| Formula | Space group | System | Functional | Remark | Result |
|---|---|---|---|---|---|
| Rb4CaBr6 | No. 167 | holes | HSE06 + spin-orbit coupling | The holes are so heavy that they may hop rather than move in bands, which the calculation assumes | (PF/τ)_max (600 K) 3.1 ×10¹⁰ W/(m K² s) |
| CsTlCdBr4 | No. 11 | - | r²SCAN+rVV10 | - | m_e* (DOS) 2.9 m₀; electron effective density of states (Nc) at 300 K 1.2e+20 per cm³; energy separation between the two lowest conduction bands 0.03 eV; hole effective mass 1.5 m₀; density-of-states mass m_d* for holes 1.6 m₀; effective DOS N_v (T = 300 K) 4.9e+19 per cm³ |